Computed values

With HSE06, we obtain for spinel ZnIn2O4 (Fd-3m) a unit cell volume of 710.6 Å³ and a number of formula units Z of 8.

Calculations on GeS2 (Fdd2) with HSE06 (remark: doubtful: it relaxed to a cell whose proportions differ from the given one's by over 8%) yield a unit cell volume of 2077 Å³ and a number of formula units Z of 24.

Calculations on MoWS2Te2 (P-6m2) with optB88-vdW yield a unit cell volume (6 atoms) of 134.1 Å³ and a volume per atom of 22.35 Å³.

With GGA-PBEsol, we obtain for Ag5Au2SnSb (Imm2) a volume of the unit cell of 344.8 Å³ and a number of formula units Z of 2.

With vdW-DF-cx, we obtain for ε-TeI4 a cell volume V (Z = 16) of 3259 Å³.

Calculations on Th7Rh3 (P63mc) with r2SCAN-L yield a cell volume V of 554.2 Å³ and a number of formula units Z of 2.

Calculations on GeSiCSn (Pmm2) with rev-vdW-DF2 yield a cell volume (4 atoms) of 75.12 Å³.

Calculations on La2CdSe4 (I-42d) with r2SCAN+rVV10 yield a volume of the conventional unit cell of 730.8 Å³, a number of formula units Z of 4 and a volume per atom of 26.10 Å³.

With r2SCAN+U, we obtain for Sr3Cr2O7 (I4/mmm) a cell volume (48 atoms) of 588.0 Å³ and a volume per atom of 12.25 Å³.

With r2SCANh, we obtain for Sr16SnGe15O48 (Fm-3m) a cell volume of 3530 Å³ and a number of formula units Z of 4.

With rev-vdW-DF2, we obtain for HfSn3Se8 (P-3m1) a volume of the unit cell of 320.3 Å³ and a number of formula units Z of 1.

With PET-OMat-S (machine-learned potential), we obtain for RuIrGeSi (P4mm) a cell volume V of 55.35 Å³ and a number of formula units Z of 1.

With HSE06, we obtain for MgGeO3 (R32) a cell volume V (hexagonal axes) of 287.0 Å³, a number of formula units Z of 6 and a volume per atom of 9.566 Å³.

Calculations on Ca2LaAu2 (P4/mbm) with r²SCAN yield a unit cell volume (10 atoms) of 279.1 Å³.

Calculations on CrIr3 (Pm-3m) with MS2 yield a unit cell volume (4 atoms) of 53.90 Å³.

With r²SCAN, we obtain for HfAu3 (Pmmn) a volume of the conventional unit cell of 143.8 Å³ and a number of atoms in the cell of 8.

With r²SCAN, we obtain for RbInHfO4 (Pm) a volume of the conventional unit cell (7 atoms) of 121.2 Å³.

Calculations on Pd5AgZn6 (Cmmm) with r²SCAN yield a volume of the unit cell of 340.3 Å³ and a number of formula units Z of 2.

With GGA-PBEsol, we obtain for wurtzite-stannite Cu2MnSiSe4 a unit-cell volume (16 atoms) of 337.3 Å³.

With vdW-DF-cx, we obtain for omeiite (OsAs2) a unit-cell volume of 101.7 Å³ and a number of formula units Z of 2.

Calculations on PaRuSb (Pnma) with r²SCAN yield a cell volume of 283.0 Å³ and a number of formula units Z of 4.

With r²SCAN, we obtain for CoNi3Si8 (Pm-3m) a volume of the conventional unit cell of 153.2 Å³ and a number of formula units Z of 1.

With r²SCAN, we obtain for Li2SiSe2S (Cmc21) a unit cell volume (Z = 4) of 520.9 Å³ and a volume per atom of 21.70 Å³.

With GGA-PBE, we obtain for Ru2N (R-3m) a cell volume V (hexagonal axes, 9 atoms) of 100.4 Å³.

With r²SCAN, we obtain for HfZrTaO6 (Cmmm) a cell volume V of 382.8 Å³ and a number of atoms in the cell of 36.

With r2SCAN+rVV10, we obtain for CuAg2P (P1) a conventional cell volume of 1278 Å³ and a number of formula units Z of 20.

Calculations on Ga2GeO5 (C2/c) with r²SCAN yield a conventional cell volume (32 atoms) of 311.0 Å³.

Calculations on TaVCo6 (P-6m2) with MACE-MPA-0 (machine-learned potential) yield a cell volume (8 atoms) of 93.59 Å³ and a volume per atom of 11.70 Å³.

Calculations on HfPtSi2 (Pmmm) with GGA-PBEsol yield a volume of the unit cell of 60.72 Å³, a number of atoms in the cell of 4 and a volume per atom of 15.18 Å³.

With GFN1-xTB (tight binding), we obtain for InAlP2 (R3m) a unit-cell volume (hexagonal axes, 24 atoms) of 573.3 Å³ and a volume per atom of 23.89 Å³.

Calculations on Al5P2As2Sb (I-4m2) with GFN1-xTB (tight binding) yield a unit cell volume of 441.7 Å³ and a number of formula units Z of 2.

With LDA, we obtain for SrLa2Cd2H2 (I4/mmm) a volume of the conventional unit cell of 317.8 Å³ and a number of formula units Z of 2.